Simulation summary

At the r2SCAN level, Pt₈Zn₄Si₃Ge (Cm, No. 8) shows a unit cell volume of 513.1 Å³ and a number of atoms in the cell of 32.
At the optB86b-vdW level, Ba2SnGeO6 (P4/mmm) shows a unit-cell volume (10 atoms) of 133.1 Å³ and a volume per atom of 13.31 Å³.
According to PET-OMAD-S (machine-learned potential), Hg₃SSeTe (Imm2, No. 44) has a volume of the unit cell (12 atoms) of 353.5 Å³ and a volume per atom of 29.46 Å³.
According to r2SCAN, yttrium zirconium oxide (Y₂ZrO₅) (Pnma, No. 62) has a unit cell volume (32 atoms) of 377.3 Å³.
At the r2SCAN level, intermetallic Zr₆Os₄Hg₃ (I4/mmm, No. 139) shows a unit cell volume (Z = 2) of 500.0 Å³.
At the optB86b-vdW level, barium ruthenium phosphide (BaRuP) (P4/nmm, No. 129) shows a volume of the conventional unit cell of 158.5 Å³ and a number of formula units Z of 2.
At the r2SCAN level, LiCaAlN2 (P21/c) shows a volume of the conventional unit cell of 227.6 Å³ and a number of atoms in the cell of 20.
At the r2SCAN level, orthorhombic OsB2 (Pmmn) shows a unit cell volume of 55.17 Å³ and a number of formula units Z of 2.
At the PBEsol level, intermetallic ScVCd (I4mm, No. 107) shows a unit cell volume (Z = 2) of 107.9 Å³ and a volume per atom of 17.99 Å³.
According to r2SCAN, intermetallic Er₃Pd₂CuIn₃ (P6̄2m, No. 189) has a volume of the unit cell (Z = 1) of 186.8 Å³.
At the PBE level, corundum-type V₂O₃ shows a volume of the conventional unit cell (hexagonal axes, Z = 6) of 293.1 Å³.
At the optB86b-vdW level, GeP₂ (P3̄m1, No. 164) shows a unit cell volume of 49.26 Å³ and a number of formula units Z of 1.